Within rev-vdW-DF2, Na2Tl2OBr2 [I4/mmm] is found to have a cell volume (Z = 2) of 374.6 Å³ and a volume per atom of 26.76 Å³.
orthorhombic Ni23Ge6Se4 [C222] was studied in r2SCAN+rVV10, where its unit cell volume equals 817.1 Å³, its number of formula units Z equals 2 and its volume per atom equals 12.38 Å³.